DFT results

Calculations on HfS in #109 with AM05 yield a cell volume (Z = 4) of 132.4 Å³. Calculations on RbNaI2 in #166 with r2SCAN+rVV10 yield a cell volume (hexagonal axes) of 481.1 Å³, a number of atoms in the cell of 12 and a volume per atom of 40.09 Å³. Calculations on Sc3Zr7C9 in #1 with DFT (r2SCAN) yield a cell volume (Z = 1) of 261.6 Å³ and a volume per atom of 13.77 Å³. Calculations on PbMgSe2 in #156 with DFT (LDA) yield a cell volume (4 atoms) of 122.6 Å³ and a volume per atom of 30.64 Å³. With hybrid DFT (HSE06), we obtain for BaC2O5 in #7 a cell volume of 232.2 Å³, a number of formula units Z of 2 and a volume per atom of 14.51 Å³. Calculations on HfRuSi in #62 with r2SCAN+SOC yield a cell volume of 188.7 Å³ and a number of formula units Z of 4. With DFT-PBE, we obtain for TaFeAs in #62 a cell volume of 168.0 Å³ and a number of atoms in the cell of 12. Calculations on NaGa4 in I4/mmm with DFT (r2SCAN) yield a cell volume (10 atoms) of 196.2 Å³. With DFT-PBE, we obtain for CsLiTa2O6 in Pmm2 a cell volume (10 atoms) of 193.6 Å³. Calculations on Ra2U2O7 in #227 with r2SCAN+U yield a cell volume (Z = 8) of 1582 Å³. Calculations on Nb2Co2In in #127 with SevenNet-0 (machine-learned potential) yield a cell volume (10 atoms) of 154.9 Å³. With DFT (r2SCAN), we obtain for LiCl2 in #2 (remark: doubtful) a cell volume (Z = 2) of 142.4 Å³. With DFT (r2SCAN), we obtain for Ba2Zr2O5 in #123 a cell volume (Z = 1) of 146.9 Å³. Calculations on Mn7NiSn in P3m1 with DFT (r2SCAN) yield a cell volume (Z = 1) of 135.0 Å³ and a volume per atom of 15.00 Å³. With DFT (r2SCAN), we obtain for La2Ni4ZnAs3 in P-4m2 a cell volume (10 atoms) of 168.2 Å³ and a volume per atom of 16.82 Å³. With DFT (r2SCAN), we obtain for YAsTe in #62 a cell volume of 305.6 Å³ and a number of formula units Z of 4.